Pt8Ag (space group I4/mmm, tetragonal), neutral vacant Pt site (next to 10 Pt), 27-atom host supercell, Pt-rich regime
functional: PET-OMat-S (machine-learned potential)
E_form: 1.21 eV

ordered Ge0.75Si0.25O2 (space group P3221, trigonal), neutral vacant Si site, Si-rich conditions
functional: r²SCAN
E_form: 13.71 eV

MoCr2MnAl2 (space group P4mm), neutral Mn vacancy, Mn-rich
functional: r²SCAN
E_form: 1.89 eV

Mg2CdZnTe4 (space group R3m, rhombohedral), neutral Te on the Cd site, 32-atom cell, chemical potentials of the pure elements
functional: HSE06
E_form: 2.76 eV

Zr6FeSb2 (space group P-62m, hexagonal), neutral vacant Zr site, 3g position, fractional coordinates 0.76, 0, 0.5, Zr-rich chemical potential
functional: r²SCAN
E_form: 2.71 eV

Pt4Cu3Sn (space group I4/mmm, tetragonal), neutral vacant Cu site (next to 4 Cu and 8 Pt), 32-atom cell, chemical potentials of the pure elements
functional: BEEF-vdW
remark: doubtful: it includes the strain energy of another functional's geometry
E_form: 0.99 eV

In4Ga3N7 (space group R3m, rhombohedral), neutral vacant N site (site 5 of 7), 42-atom cell, chemical potentials of the pure elements
functional: PBEsol
E_form: 1.28 eV

SiAsSe3 (space group R-3, rhombohedral), neutral vacant Se site, Se-rich conditions
functional: r²SCAN+rVV10
E_form: 2.00 eV